Calculated properties

formula & symmetry & theory & result \\
\hline
Ag2ZnGa & Cmmm & MACE-MPA-0 (machine-learned potential) & unit cell volume 135.1 Å³; number of atoms in the cell 8 \\
LaNiZn & No. 189 & GGA-PBEsol & unit-cell volume 170.8 Å³; number of atoms in the cell 9; volume per atom 18.98 Å³ \\
NaYIn$_{2}$I$_{6}$ & No. 146 & GGA-PBEsol & conventional cell volume (hexagonal axes) 1229 Å³; number of formula units Z 3; volume per atom 40.95 Å³ \\
zircon-type scandium phosphate & No. 141 & r2SCAN+D3 & cell volume V (Z = 4) 249.4 Å³ \\
body-centered cubic aluminum & - & rev-vdW-DF2 & volume of the unit cell 33.97 Å³; number of atoms in the cell 2 \\
Cd$_{2}$MgSTe$_{2}$ & No. 119 & r²SCAN & volume of the conventional unit cell (Z = 2) 374.3 Å³; volume per atom 31.19 Å³ \\
tin dioxide & No. 152 & r²SCAN & cell volume 150.5 Å³; number of formula units Z 3 \\
KAlSTe & No. 25 & PET-OMat-S (machine-learned potential) & unit cell volume (Z = 1) 131.7 Å³ \\